Computed values

* ordered CaTe0.5Se0.5 (space group R-3m): r²SCAN+rVV10 Ca phonon band center 168 cm⁻¹, Te phonon band center 99 cm⁻¹, Se phonon band center 122 cm⁻¹
* Ag2SnSe3 (silver tin selenide) (space group Imm2): r²SCAN+rVV10 ε′(633 nm) 7.4, imaginary part of the dielectric constant at a wavelength of 633 nm 4.9
* Rb3Cu2InF9 (rubidium copper indium fluoride) (space group C2/m): r²SCAN+U In 5p electron count per atom (filled states) 0.5, occupied In 5p band center relative to the Fermi level -6.78 eV, F 2p electron count per atom (filled states) 5.7, occupied F 2p band center relative to the Fermi level -5.21 eV
* Ti2VC2 (titanium vanadium carbide) (space group Cmcm): DFT-r2SCAN modulus of rigidity (G) 148 GPa, Young's modulus 367 GPa, Poisson's ratio 0.24, density 5.28 g/cm³, B 237 GPa, A^U 0.09
* La-Mg-Rh compound LaMg5Rh6 (space group Cmmm): DFT-r2SCAN Fermi-level density of states 0.44 per eV per atom
* Pb2MgPuO6 (space group P21/c): r²SCAN+U net spin moment 0.20 μ_B/atom
* CaPd2P4 (space group I4/mmm): HISS mean atomic volume 18.8 A^3/atom
* Mo-Ni-Ga compound MoNi14Ga (space group P4/mmm): DFT-r2SCAN mean atomic volume 10.9 A^3/atom
* Nb-Ir-Pd compound Nb2IrPd (space group P4/mmm): DFT-r2SCAN incompressibility 232 GPa
* TlBCl4 (space group P-421c): r²SCAN+rVV10 valence-band hole effective mass within the ab plane 1.3 m0, c-axis hole effective mass 4.3 m0
* amorphous Zr2Al2O7, interstitial N, mean over sites: DFT-HSE06 (remark: this method missed its lab check; a learned potential made the glass) -2 → -1 charge transition level above the valence band top, atoms fixed in the relaxed structure of charge state -2 0.64 eV, vertical transition level (-2 → -1), depth below the conduction band minimum 4.58 eV, -2 → -3 charge transition level above the valence band top, atoms fixed in the relaxed structure of charge state -2 4.27 eV, vertical transition level (-2 → -3), depth below the conduction band minimum 1.00 eV, -3 → -2 charge transition level above the valence band top, atoms fixed in the relaxed structure of charge state -3 1.45 eV, vertical transition level (-3 → -2), depth below the conduction band minimum 3.82 eV
* Pd-Ag-Sn compound PdAgSn4 (space group P4/mmm): DFT-PBEsol electrical resistivity at 300 K 16.2 uOhm cm
* Lu5CN4 (space group I4/m): DFT-r2SCAN current spin polarization (I_maj − I_min)/(I_maj + I_min) 0.00 %, minimum directional plasma frequency 2.52 eV, highest Drude plasma frequency along any direction 4.26 eV, electron mean free path–resistivity product λρ_0 22.4 10⁻¹⁶ Ω m², ρλ along the best axis 12.6 10⁻¹⁶ Ω m², resistivity scaling figure of merit ρ0 × λ (worst axis) 36.9 10⁻¹⁶ Ω m²
* BaInSiF (space group P4/nmm): PET-MAD-S 1.6 (machine-learned potential) min. optical phonon freq. at Γ (imag. as negative) 54.05 cm⁻¹
* Sr4Ta2O9 (strontium tantalum oxide) (space group P6_3/m), Ta-on-Sr antisite defect, site 2b at 0 0 0: r²SCAN with HSE06 band edges (remark: From another starting structure this defect rearranged the whole cell, so a lower form exists, its energies are upper limits, and its levels may be wrong) acceptor ionization energy (-1/0) 4.98 eV, (-1/0) thermodynamic transition level below the conduction band edge 0.91 eV, (-3/-1) thermodynamic transition level above the valence band edge 5.46 eV
* TaAs2 (tantalum arsenide) (space group C2/m), Bi substituting for As (8-fold site), 1 in 32: HISS calculated E_LUMO − E_HOMO 0.107 eV